{"compound": "KGe3As3", "space_group": "Pnma", "method": "r2SCAN+rVV10", "shear modulus [GPa]": 16.6, "Young's modulus [GPa]": 39.2, "Poisson ratio": 0.18, "density [g/cm³]": 4.51, "hydrostatic bulk modulus [GPa]": 15.3, "universal anisotropy index": 3.5}
{"compound": "ScAu", "space_group": "P21/m", "method": "r²SCAN", "shear modulus [GPa]": 26.7, "Young's modulus [GPa]": 73.8, "Poisson ratio": 0.38, "density [g/cm³]": 10.1, "hydrostatic bulk modulus [GPa]": 95.3, "universal anisotropy index": 5.0}
{"compound": "CrSb(SeO3)4", "space_group": "P21/c", "method": "r2SCAN+U", "shear modulus [GPa]": 32.6, "Young's modulus [GPa]": 79.3, "Poisson ratio": 0.22, "density [g/cm³]": 4.36, "hydrostatic bulk modulus [GPa]": 46.5, "universal anisotropy index": 1.6}
{"compound": "VRh4Ir", "space_group": "Cmmm", "method": "r²SCAN", "shear modulus [GPa]": 168, "Young's modulus [GPa]": 422, "Poisson ratio": 0.26, "density [g/cm³]": 13.3, "hydrostatic bulk modulus [GPa]": 289, "universal anisotropy index": 0.37}
{"compound": "Ca3Au2Ge4", "space_group": "C2/m", "method": "r²SCAN", "shear modulus [GPa]": 31.3, "Young's modulus [GPa]": 80.3, "Poisson ratio": 0.28, "density [g/cm³]": 6.50, "hydrostatic bulk modulus [GPa]": 54.7, "universal anisotropy index": 0.76}
{"compound": "Ca3Mo2Si3O12", "space_group": "Ia-3d", "method": "r2SCAN+U", "shear modulus [GPa]": 70.0, "Young's modulus [GPa]": 181, "Poisson ratio": 0.29, "density [g/cm³]": 4.21, "hydrostatic bulk modulus [GPa]": 146, "universal anisotropy index": 0.27}
{"compound": "C40H24CuN6O6", "space_group": "P-1", "method": "r2SCAN+rVV10", "shear modulus [GPa]": 5.4, "Young's modulus [GPa]": 14.8, "Poisson ratio": 0.36, "density [g/cm³]": 1.53, "hydrostatic bulk modulus [GPa]": 12.6, "universal anisotropy index": 13}
{"compound": "Sr2Ag3Zn4Al", "space_group": "P-4m2", "method": "r²SCAN", "shear modulus [GPa]": 15.7, "Young's modulus [GPa]": 43.2, "Poisson ratio": 0.38, "density [g/cm³]": 6.10, "hydrostatic bulk modulus [GPa]": 57.6, "universal anisotropy index": 0.76}
{"compound": "Sr7Ga16CrTe16Se16", "space_group": "P2", "method": "r²SCAN", "shear modulus [GPa]": 17, "Young's modulus [GPa]": 41}
{"compound": "CaTiV(PO4)3", "space_group": "R3c", "method": "r2SCAN+U", "shear modulus [GPa]": 60, "Young's modulus [GPa]": 156}
{"compound": "SrCa(O2)2", "space_group": "C2/m", "method": "r²SCAN", "shear modulus [GPa]": 36.6, "Young's modulus [GPa]": 95.0, "Poisson ratio": 0.30, "density [g/cm³]": 3.87, "hydrostatic bulk modulus [GPa]": 68.7, "universal anisotropy index": 2.6}
{"compound": "Na2SnF6", "space_group": "P42/mnm", "method": "r²SCAN", "shear modulus [GPa]": 17.7, "Young's modulus [GPa]": 46.5, "Poisson ratio": 0.31, "density [g/cm³]": 3.61, "hydrostatic bulk modulus [GPa]": 41.0, "universal anisotropy index": 2.1, "measured": "Na2SnF6 (tetragonal): density 3.64 g/cm³"}
{"compound": "Ba2Pd6InGe", "space_group": "C2/m", "method": "r²SCAN", "shear modulus [GPa]": 25.6, "Young's modulus [GPa]": 68.5, "Poisson ratio": 0.34, "density [g/cm³]": 7.97, "hydrostatic bulk modulus [GPa]": 69.4, "universal anisotropy index": 0.54}
{"compound": "MnCoIrGa", "space_group": "F-43m", "method": "r²SCAN", "shear modulus [GPa]": 85.5, "Young's modulus [GPa]": 223, "Poisson ratio": 0.30, "density [g/cm³]": 11.9, "hydrostatic bulk modulus [GPa]": 188, "universal anisotropy index": 1.6}
{"compound": "Sc2Ru5GaSi2", "space_group": "P4/mbm", "method": "r²SCAN", "shear modulus [GPa]": 85.1, "Young's modulus [GPa]": 223, "Poisson ratio": 0.31, "density [g/cm³]": 8.10, "hydrostatic bulk modulus [GPa]": 199}
{"compound": "Ba2HoRuO6", "space_group": "Fm-3m", "method": "r²SCAN", "shear modulus [GPa]": 87.5, "Young's modulus [GPa]": 221, "Poisson ratio": 0.26, "density [g/cm³]": 7.31, "hydrostatic bulk modulus [GPa]": 153, "universal anisotropy index": 0.30}